Calculated properties

With r2SCAN+rVV10, we obtain for Ba5O4 (I4/m) an interband ε2 (0.5 eV) of 2.8, an interband ε2 (0.75 eV) of 1.3, an interband ε2 (1 eV) of 1.2, an interband ε2 (1.25 eV) of 1.0, an interband ε2 (1.5 eV) of 0.70 and an interband ε2 (2 eV) of 0.72.
Calculations on RuZrC (P-62m) with r²SCAN yield an interband ε2 (3 eV) of 21 and an interband ε2 (5 eV) of 13.
With r²SCAN, we obtain for Al3MgLa (I-4m2) an interband ε2 (0.5 eV) of 64, an interband ε2 (0.75 eV) of 33, an interband ε2 (1 eV) of 35, an interband ε2 (1.25 eV) of 38, an interband ε2 (1.5 eV) of 29 and an interband ε2 (2 eV) of 27.
Calculations on Ir5AuS8 (F-43m) with r²SCAN yield an interband ε2 (0.5 eV) of 24, an interband ε2 (0.75 eV) of 37, an interband ε2 (1 eV) of 24, an interband ε2 (1.25 eV) of 10, an interband ε2 (1.5 eV) of 6.6 and an interband ε2 (2 eV) of 11.